formula & symmetry & functional & result \\
\hline
CuMn$_4$PaS$_8$ & R3m, no. 160 & DFT-r2SCAN & Mn-site μ$_{spin}$ magnitude (incl. SOC) 3.99 μB; net spin magnetisation including spin-orbit coupling 8.00 μB per formula unit \\
Li$_2$CaSiSe$_4$ & I$\bar{4}$2m, no. 121 & DFT-r2SCAN & EFG V$_{zz}$ (Li) 0.186 ×10²¹ V/m²; Li-site field-gradient asymmetry parameter 0.00; size of the Li NMR quadrupolar coupling C$_Q$ 0.180 MHz; highest pure quadrupole resonance frequency of lithium 0.090 MHz; EFG V$_{zz}$ (Ca) -0.91 ×10²¹ V/m²; Ca-site field-gradient asymmetry parameter 0.00 \\
Pd5InAl2 & I4/mmm & DFT-r2SCAN & Pd 4d electron count per atom (filled states) 9.4; occupied Pd 4d band centre relative to E$_F$ -3.42 eV; In 5s electron count per atom (filled states) 1.1; occupied In 5s band centre relative to E$_F$ -6.17 eV; In 5p electron count per atom (filled states) 1.9; occupied In 5p band centre relative to E$_F$ -3.66 eV \\
Zr$_4$Cu$_3$ & I4/mmm, no. 139 & DFT-r2SCAN & free-carrier plasma energy without interband screening 3.91 eV; lowest principal unscreened plasma frequency 3.20 eV; lowest plasmon energy 15.16 eV; percentage of solar radiation absorbed by an opaque slab 40 %; light transmittance τ$_v$ of a 10 nm layer 17 %; hyperbolic bandwidth 0.00 eV \\
Sn$_2$GeS$_3$ & Pnma, no. 62 & DFT-HSE06 & computed bandgap 1.00 eV \\
C3I3N3 & R-3c & HSE06+D3(BJ) & computed smallest valence-to-conduction band gap at the same k-point 3.652 eV; VRH shear modulus G 7.21 GPa; E$_{Hill}$ 18.20 GPa; polycrystalline Poisson's ratio ν (Hill average) 0.262 \\
Fe$_5$Pt & Cmmm, no. 65 & DFT-r2SCAN & N(E$_F$) including spin-orbit coupling 0.38 per eV per atom; E$_{coh}$ (SOC) 4.85 eV atom⁻¹ \\
YSc$_2$B$_6$ & P6/mmm, no. 191 & DFT-r2SCAN & EFG V$_{zz}$ (B) -0.51 ×10²¹ V/m²; B-site field-gradient asymmetry parameter 0.90; size of the B NMR quadrupolar coupling C$_Q$ 0.498 MHz; highest pure quadrupole resonance frequency of boron 0.281 MHz \\